Simulation summary

orthorhombic silver tin selenide (Ag₈SnSe₆) in Pmn2₁ was studied in optB88-vdW (remark: it relaxed far from the starting structure), where its unit cell volume (Z = 2) equals 705.3 Å³.
orthorhombic Nb-V-Ru compound Nb₂VRu₃ in Pmma was studied in DFT-r2SCAN, where its cell volume (Z = 2) equals 179.8 Å³.
Within DFT-PBE, B2 ScAl is found to have a unit-cell volume (2 atoms) of 38.63 Å³.
Co3Ni in P4/mmm was studied in EAM (force field), where its unit cell volume equals 44.38 Å³ and its number of atoms in the cell equals 4.
Within HSEsol, tetragonal Ge1 Pt1 Si2 Sr1 in I4mm is found to have a unit cell volume of 186.6 Å³ and a number of atoms in the cell of 10.
Within PET-OMAD-S (machine-learned potential), cubic tin lead selenide (SnPb₃Se₄) in Pm-3m is found to have a unit cell volume (8 atoms) of 223.6 Å³.
tetragonal Hf-Nb-Cu compound HfNb₂Cu in P4/mmm was studied in DFT-r2SCAN, where its unit cell volume (Z = 1) equals 70.01 Å³ and its volume per atom equals 17.50 Å³.
Within DFT-r2SCAN, orthorhombic rubidium tantalum tungsten oxide (RbTaWO₆) in Imma is found to have a volume of the conventional unit cell of 555.8 Å³ and a number of formula units Z of 4.
Within DFT-r2SCAN, tetragonal W-Rh compound WRh in P4/mmm is found to have a volume of the unit cell of 29.11 Å³ and a number of formula units Z of 1.
Within DFT-HSE06, tetragonal In2 N1 O1 Sc4 Zr2 in I4/mmm is found to have a unit cell volume (Z = 2) of 353.3 Å³.
Within DFT-HSE06, Ir7Sn in Fm-3m is found to have a unit cell volume of 466.4 Å³ and a number of atoms in the cell of 32.
Within WC, VMnIrNi in Pmmm (remark: doubtful) is found to have a unit-cell volume (Z = 1) of 48.59 Å³.
monoclinic F4 O2 P1 Sb1 in C2 was studied in r2SCAN+D4, where its cell volume V (16 atoms) equals 239.8 Å³.
SrSi7N10 in Pc was studied in DFT-r2SCAN, where its volume of the conventional unit cell (Z = 2) equals 424.4 Å³.
Within DFT-PBEsol, cubic sodium potassium scandium fluoride (Na₂KScF₆) in Fm-3m is found to have a cell volume (40 atoms) of 697.5 Å³.
Within vdW-DF-cx, Au5Sn in R32 is found to have a unit cell volume (hexagonal axes, Z = 3) of 325.2 Å³.